{"compound": "Y3CuSe6", "space_group": "P-1", "method": "DFT (r2SCAN)", "unit cell volume (10 atoms) [Å³]": 253.0, "volume per atom [Å³]": 25.30}
{"compound": "GaHfNI", "space_group": "Cmcm", "method": "r2SCAN+rVV10", "unit cell volume (Z = 8) [Å³]": 760.3, "volume per atom [Å³]": 23.76}
{"compound": "InScN2", "space_group": "R3m", "method": "MS2", "unit cell volume (hexagonal axes) [Å³]": 181.4, "number of formula units Z": 3, "volume per atom [Å³]": 15.12}
{"compound": "MgSbO2F", "space_group": "P21/m", "method": "r2SCAN+rVV10", "unit cell volume (10 atoms) [Å³]": 130.9}
{"compound": "TlGeF2Br", "space_group": "P21/m", "method": "DFT (LDA)", "unit cell volume [Å³]": 216.0, "number of formula units Z": 2}
{"compound": "In2GaP3", "space_group": "I-4m2", "method": "PBEsol+D3", "unit cell volume [Å³]": 279.0, "number of formula units Z": 2}
{"compound": "PdAu2Cl4", "space_group": "P-1", "method": "r2SCAN+rVV10", "unit cell volume [Å³]": 162.3, "number of formula units Z": 1}
{"compound": "Hf3Zr2VN6", "space_group": "P3m1", "method": "DFT-PBEsol", "unit cell volume (12 atoms) [Å³]": 132.7}